[r2SCAN] Ti3La2O9 (space group C2/m): E_hull = 31 meV per atom, cohesive energy E_c = 6.94 eV atom⁻¹, calculated density = 5.37 g/cm3
[r2SCAN+U] VGdF6 (space group Fm-3m): magnitude of e²qQ/h at the V site = 10.7 MHz, highest zero-field quadrupole resonance frequency of the V nuclei = 2.29 MHz, electric field gradient (EFG) V_zz at fluorine nuclei = 7.57 ×10²¹ V/m², η_Q(F) = 0.23
[r2SCAN] PdGaSb (space group F-43m): total DOS at the Fermi energy calculated with SOC = 0.33 per eV per atom
[r2SCAN+SOC] CdBaF4 (space group Cmc2_1): r2SCAN+SOC band gap = 4.60 eV
[r2SCAN] Zn5Cu2Rh (space group I4/mmm): interband ε_2 at 3 eV = 12, interband ε_2 at 5 eV = 8.2
[a learned potential, on slabs that it relaxed and DFT didn't] Er2Au (space group Pnma): average surface energy of the equilibrium crystal shape from slabs relaxed with a machine-learned potential rather than DFT = 1.38 J/m^2, Wulff area fraction of the main facet family from slabs relaxed with a machine-learning potential but not with DFT = 23 %, flatness of the equilibrium crystal shape from slabs relaxed with a machine-learning potential rather than DFT = 1.01, elongation of the Wulff construction from slabs optimized with a machine learning interatomic potential but not with DFT = 1.01, equilibrium morphology sphericity (slabs optimised by ML potential, not by DFT) = 0.97
[r2SCAN+rVV10 with HSE06 band edges] BaB2Se4 (space group Cccm), B-on-Se antisite (BSe), 8l site at (0.25, 0.89, 0) (remark: further charges may be stable): ε(+/0) − E_v = 1.66 eV, E_c − ε(+/0) = 0.88 eV, ε(0/3-) − E_v = 2.50 eV, E_c − ε(0/3-) = 0.04 eV
[r2SCAN+U] TiCrYO6 (space group Cc): bulk modulus B_0 = 153 GPa
[r2SCAN] Zn2Pt2CaBa (space group P-3m1): Re(ε) at 633 nm = -3.7, imaginary part of the relative permittivity at 633 nm = 18
[HSE06] BaAs2O6 (space group C2/c), N on O's site, site 8f at 0.18 0.38 0.04: ε(3+/2+) − E_v = 0.34 eV, E_c − ε(3+/2+) = 4.66 eV, ε(0/-) − E_v = 2.23 eV, E_c − ε(0/-) = 2.77 eV
[r2SCAN] MnCo3 (space group Fm-3m): manganese 3d density of states at the Fermi energy per eV per manganese atom = 0.29, cobalt 3d density of states at the Fermi energy per eV per cobalt atom = 0.65
[r2SCAN+rVV10] single-layer ZrS2/Ru(0001) (remark: the sheet didn't stay whole): rigid work of separation = 2.389 J/m^2, out-of-plane spacing between the 2D layer and the electrode = 2.096 Å, WF of the contact = 5.147 eV, change in E_vac after adding the 2D layer = 0.089 eV
[r2SCAN] Tl2Te3O7 (space group P-1): C24 = 0.7 GPa, C25 = -0.1 GPa, C26 = 2.0 GPa, C34 = 2.9 GPa, C35 = -0.2 GPa, C36 = 0.0 GPa
[r2SCAN+rVV10] BaNaP (space group P-62m): vibrational free energy at 50 K = 25 meV per atom, vibrational free energy at 100 K = 21 meV per atom, vibrational free energy at 200 K = -2 meV per atom, vibrational free energy at 298 K = -36 meV per atom, vibrational free energy at 600 K = -183 meV per atom, vibrational free energy at 1000 K = -437 meV per atom
[r2SCAN] Cs4YAc3O8 (space group R-3m): hole effective mass in the ab plane = 1.2 m_e, m_h* along c = 2.1 m_e
[r2SCAN] Na8PbO6 (space group R-3): energy spacing of the two uppermost valence bands = 0.00 eV
[HSE06] CuAuMg4 (space group I422) (remark: without LO-TO splitting): ω_max(Γ) = 254 cm⁻¹
[r2SCAN with HSE06's shift] glassy 63Nb2O5-37La2O3 (mol%) (remark: a learned potential made the glass): calculated E_g (Tauc) = 4.434 eV, refractive index at 633 nm = 2.133
[r2SCAN] Li2CeAgBi2 (space group P-3m1): mean net atomic charge of Li from Bader analysis = 0.86 e, mean net atomic charge of Ce from Bader analysis = 1.49 e, mean net atomic charge of Ag from Bader analysis = -0.27 e, mean net atomic charge of Bi from Bader analysis = -1.47 e
[r2SCAN] Ru7Co (space group P-6m2): formation enthalpy = 0.08 eV atom⁻¹
[dielectric-dependent PBE0] a-Ca0.6Si0.4O1.02N0.25/4H-SiC (remark: a learned potential made the glass): calculated dielectric film band gap (E_g) = 5.28 eV
[r2SCAN+DMFT at 600 K with a fixed double counting, paramagnetic] Zn4Rh3Co (space group Im-3m), double counting: fixed, bands: r2scan, kelvin: 600: E_g (DMFT, paramagnetic) = 0.0 eV, max. long-lived local moment m_z (DMFT, PM phase) = 1.10 μ_B, largest DMFT instantaneous local moment m_inst along the spin quantisation axis = 1.56 μ_B
[r2SCAN+rVV10 shifted to the HSE06 gap] Fr2PoBr6 (space group Fm-3m): direct absorption edge (α = 10 μm⁻¹) = 3.60 eV, coefficient of direct absorption for 589 nm light = 0.00 per μm, photovoltaic efficiency limit of a 0.5 μm film from direct optical transitions = 1.3 %
[r2SCAN with HSE06 band edges] α-quartz SiO2 (space group P3_221), C-on-Si substitution (CSi): ε(+/0) − E_v = 2.02 eV, E_c − ε(+/0) = 5.76 eV, ε(0/2-) − E_v = 7.24 eV, E_c − ε(0/2-) = 0.54 eV